Computed values

PbScPuO6 (space group P-31c, trigonal) by r²SCAN+U → mean Bader basin volume (Pb) 22.0 Å³, mean Bader basin volume (Sc) 8.6 Å³, mean Bader basin volume (Pu) 13.2 Å³, mean Bader basin volume (O) 15.6 Å³
BaAgAsTe3 (space group P21/m, monoclinic) by r²SCAN+rVV10 → mean Bader basin volume (Ag) 21.2 Å³, mean Bader basin volume (Ba) 28.3 Å³, mean Bader basin volume (As) 20.4 Å³, mean Bader basin volume (Te) 37.8 Å³
V2CoPt (space group P4/mmm, tetragonal) by r2SCAN → mean Bader basin volume (V) 9.9 Å³, mean Bader basin volume (Co) 12.3 Å³, mean Bader basin volume (Pt) 19.4 Å³
K3Tl2AgI6 (space group C2/m) by r²SCAN+rVV10 → mean Bader basin volume (K) 22.9 Å³, mean Bader basin volume (Tl) 33.4 Å³, mean Bader basin volume (Ag) 22.9 Å³, mean Bader basin volume (I) 53.3 Å³
BaAgCr2O8 (space group P-1, triclinic) by r2SCAN → mean Bader basin volume (Ag) 14.8 Å³, mean Bader basin volume (Ba) 23.7 Å³, mean Bader basin volume (Cr) 7.1 Å³, mean Bader basin volume (O) 14.6 Å³
YbPdF6 (space group R-3, rhombohedral) by r2SCAN → mean Bader basin volume (Yb) 12.5 Å³, mean Bader basin volume (Pd) 12.0 Å³, mean Bader basin volume (F) 15.5 Å³
C40H18F10O8 (space group P-1, triclinic) by r²SCAN+rVV10 → mean Bader basin volume (C) 9.5 Å³, mean Bader basin volume (H) 6.0 Å³, mean Bader basin volume (O) 16.5 Å³, mean Bader basin volume (F) 14.9 Å³
Ca2Au5Ge3 (space group Ibam) by r2SCAN → mean Bader basin volume (Ca) 14.4 Å³, mean Bader basin volume (Au) 24.7 Å³, mean Bader basin volume (Ge) 18.0 Å³